DFT results

## cubic Sr2ScSbO6 (Fm-3m, no. 225)
r²SCAN results
volume of the conventional unit cell (40 atoms): 524.6 Å³
volume per atom: 13.12 Å³

## triclinic Sr4Co3C5 (P-1, no. 2)
r²SCAN results
unit cell volume (Z = 1): 216.0 Å³
volume per atom: 18.00 Å³

## cubic RbO (Fm-3m, no. 225)
MACE-MPA-0 (machine-learned potential) results
unit-cell volume: 212.4 Å³
number of atoms in the cell: 8
volume per atom: 26.55 Å³

## cubic Si3Ge (Fm-3m, no. 225)
LDA results
conventional cell volume: 243.6 Å³
number of formula units Z: 4
volume per atom: 15.23 Å³